First-principles data

When hcp ruthenium (-1.5% uniaxial strain parallel to [0001]) is calculated with N12 (remark: doubtful), the strain-induced change in total energy is 5.251 meV/atom.
When FeRhNi$_{4}$ (space group Amm2, #38) ((001) plane strained biaxially by +1%) is calculated with PET-OMat-S (machine-learned potential), the strain-induced change in total energy is 2.330 meV/atom and the direction-averaged in-plane stress σ$_{ip}$ (positive for tension) is 3.180 GPa.
We ran LDA on zinc-blende mercury selenide (-0.5% uniaxial strain parallel to [111]) and found that its strain-induced change in total energy is 0.129 meV/atom and its uniaxial normal stress (compression negative) is -0.296 GPa.
We ran HSE06+D3(BJ) on Sb4Se3 (space group R-3m) (-1.5% biaxial strain in the (0001) plane) and found that its strain-induced change in total energy is 3.206 meV/atom and its direction-averaged in-plane stress σ$_{ip}$ (positive for tension) is -1.348 GPa.
When Sr$_{2}$Zn$_{2}$As$_{3}$ (space group C2/m, #12) ((001) plane strained biaxially by -3.6%) is calculated with N12, the strain-induced change in total energy is 21.86 meV/atom and the direction-averaged in-plane stress σ$_{ip}$ (positive for tension) is -4.153 GPa.
When HfPtPdCu (space group I$\bar{4}$m2, #119) ((001) plane strained biaxially by +2.4%) is calculated with PBEsol (remark: doubtful), the strain-induced change in total energy is 13.61 meV/atom.
When Zr$_{3}$S$_{3}$Se$_{2}$Te (space group Cm, #8) ((001) plane strained biaxially by +1.5%) is calculated with rVV10, the strain-induced change in total energy is 3.839 meV/atom and the direction-averaged in-plane stress σ$_{ip}$ (positive for tension) is 1.678 GPa.
We ran PET-OMat-S (machine-learned potential) on a 2D slab of SnGeS$_{3}$ (under an in-plane biaxial strain of +3%) and found that its strain-induced change in total energy is 5.855 meV/atom and its average in-plane stress (tensile positive) is 0.790 N/m.
When Sc$_{2}$GaF$_{9}$ (space group P$\bar{3}$m1, #164) (-1.2% uniaxial strain parallel to [0001]) is calculated with PBEsol, the strain-induced change in total energy is 0.436 meV/atom and the uniaxial normal stress (compression negative) is -0.738 GPa.
When scandium monogermanide (space group Cmcm, #63) (+3% shear, axes [001] and [100]) is calculated with PET-OMAD-S (machine-learned potential), the strain-induced change in total energy is 5.284 meV/atom and the shear stress is 3.059 GPa.
We ran PET-OMat-S (machine-learned potential) on bismuth telluride (space group Fdd2, #43) ((100) plane strained biaxially by +1%) (remark: doubtful: it relaxed to a cell whose proportions differ from the given one's by over 8%) and found that its strain-induced change in total energy is 0.577 meV/atom and its direction-averaged in-plane stress σ$_{ip}$ (positive for tension) is 0.230 GPa.
When hexagonal zinc telluride (space group P6$_{3}$mc, #186) (+1.5% axial strain along [11$\bar{2}$0] at fixed cross-section) is calculated with Stillinger-Weber (force field), the strain-induced change in total energy is 1.602 meV/atom and the uniaxial normal stress (compression negative) is 1.226 GPa.
When Be$_{3}$HgTe$_{4}$ (space group P$\bar{4}$3m, #215) ((110) plane strained biaxially by +1.5%) is calculated with PET-OMAD-S (machine-learned potential), the strain-induced change in total energy is 3.646 meV/atom and the direction-averaged in-plane stress σ$_{ip}$ (positive for tension) is 1.514 GPa.
When ordered Ga$_{0.8}$Al$_{0.2}$As$_{0.6}$Sb$_{0.4}$ (space group Imm2, #44) ((100) plane strained biaxially by -0.75%) is calculated with SevenNet-0+D3(BJ) (machine-learned potential), the strain-induced change in total energy is 0.857 meV/atom and the direction-averaged in-plane stress σ$_{ip}$ (positive for tension) is -0.731 GPa.
We ran r²SCAN on ordered In$_{0.2}$Ga$_{0.2}$Al$_{0.6}$Sb (space group R3m, #160) (+3% biaxial strain in (0001), no Poisson relaxation) and found that its strain-induced change in total energy is 20.61 meV/atom and its direction-averaged in-plane stress σ$_{ip}$ (positive for tension) is 3.375 GPa.
We ran PET-MAD-S 1.6 (machine-learned potential) on KGaSnS$_{4}$ (space group I$\bar{4}$, #82) (+1.5% biaxial strain in (001), no Poisson relaxation) and found that its strain-induced change in total energy is 2.302 meV/atom and its direction-averaged in-plane stress σ$_{ip}$ (positive for tension) is 0.844 GPa.
We ran r²SCAN on RbNbSe$_{3}$ (space group Cmc2$_{1}$, #36) ((001) plane strained biaxially by +2%) and found that its strain-induced change in total energy is 2.762 meV/atom and its direction-averaged in-plane stress σ$_{ip}$ (positive for tension) is 0.695 GPa.
When Mg2GeO4 (space group I-42d) (-1.5% biaxial strain in the (001) plane) is calculated with r²SCAN, the strain-induced change in total energy is 2.306 meV/atom and the direction-averaged in-plane stress σ$_{ip}$ (positive for tension) is -1.751 GPa.
We ran PET-OMAD-S (machine-learned potential) on YFeGa (space group P4/nmm, #129) (+2% biaxial strain in (110), no Poisson relaxation) and found that its strain-induced change in total energy is 7.543 meV/atom and its direction-averaged in-plane stress σ$_{ip}$ (positive for tension) is 3.256 GPa.
We ran r2SCAN+rVV10 on ZrAuGa (space group F$\bar{4}$3m, #216) (+1.5% axial strain along [001] at fixed cross-section) and found that its strain-induced change in total energy is 2.489 meV/atom and its uniaxial normal stress (compression negative) is 2.621 GPa.
We ran r2SCAN+D3(BJ)-ATM on TiSi3C4 (space group Pmm2) (-0.5% biaxial strain in the (001) plane) and found that its strain-induced change in total energy is 0.620 meV/atom and its direction-averaged in-plane stress σ$_{ip}$ (positive for tension) is -1.821 GPa.
We ran rigid-ion Morse (force field) on SnGeO4 (space group I-4m2) (-1% biaxial strain in the (001) plane) and found that its strain-induced change in total energy is 2.620 meV/atom and its direction-averaged in-plane stress σ$_{ip}$ (positive for tension) is -3.613 GPa.
When K$_{2}$Li$_{2}$HfS$_{4}$ (space group C2/m, #12) (+2.25% shear, axes [010] and [001]) is calculated with r²SCAN, the strain-induced change in total energy is 0.540 meV/atom and the shear stress is 0.359 GPa.
When HoSCl (space group Pmmn) (+1.5% uniaxial strain along [001]) is calculated with rev-vdW-DF2 (remark: doubtful: the cells may be in different spin or electronic states, so their differences needn't come from the stated change), the strain-induced change in total energy is -59.50 meV/atom and the uniaxial normal stress (compression negative) is 0.047 GPa.
We ran r²SCAN on MgAg$_{2}$SiTe$_{4}$ (space group I$\bar{4}$2m, #121) ((100) plane strained biaxially by -2%) and found that its strain-induced change in total energy is 3.396 meV/atom and its direction-averaged in-plane stress σ$_{ip}$ (positive for tension) is -0.875 GPa.
We ran r²SCAN on Cu3N (space group Pm-3m) (+0.75% biaxial strain in the (001) plane) and found that its strain-induced change in total energy is 1.393 meV/atom and its direction-averaged in-plane stress σ$_{ip}$ (positive for tension) is 2.153 GPa.
We ran r²SCAN on Rb$_{2}$Si$_{2}$Se$_{5}$ (space group C2/c, #15) ((001) plane strained biaxially by -2.4%) and found that its strain-induced change in total energy is 2.115 meV/atom and its direction-averaged in-plane stress σ$_{ip}$ (positive for tension) is -0.517 GPa.
We ran PET-MAD-S 1.6 (machine-learned potential) on ScAlN2 (space group P3m1) (+2% biaxial strain in the (11-20) plane, other dimensions held) and found that its strain-induced change in total energy is 11.58 meV/atom and its direction-averaged in-plane stress σ$_{ip}$ (positive for tension) is 7.177 GPa.
We ran Stillinger-Weber (force field) on ordered CdS$_{0.5}$Se$_{0.5}$ (space group P$\bar{4}$m2, #115) ((110) plane strained biaxially by +3%) and found that its strain-induced change in total energy is 14.60 meV/atom and its direction-averaged in-plane stress σ$_{ip}$ (positive for tension) is 2.866 GPa.
When Ta$_{2}$V$_{3}$W (space group R$\bar{3}$m, #166) ((11$\bar{2}$0) plane strained biaxially by +1%) is calculated with r²SCAN, the strain-induced change in total energy is 3.346 meV/atom and the direction-averaged in-plane stress σ$_{ip}$ (positive for tension) is 3.366 GPa.
When Cs$_{2}$RbTlCl$_{4}$ (space group I4/mmm, #139) (+2% axial strain along [001] at fixed cross-section) is calculated with SCAN+rVV10, the strain-induced change in total energy is 1.647 meV/atom and the uniaxial normal stress (compression negative) is 0.796 GPa.
We ran PET-OMat-S (machine-learned potential) on ordered Cu$_{5}$Al$_{0.5}$In$_{0.5}$ (space group P$\bar{6}$2m, #189) ((0001) plane strained biaxially by +1%) and found that its strain-induced change in total energy is 1.791 meV/atom and its direction-averaged in-plane stress σ$_{ip}$ (positive for tension) is 2.207 GPa.